DFT results

compound & space group & theory & remark & total spin moment [μB per formula unit] \\
\hline
NbMn4Mg & F-43m & PBEsol & other calculations of this phase find no net moment & 1.49 \\
Mn2SbN & P-6m2 & HSE06 & not the ground state & 9.43 \\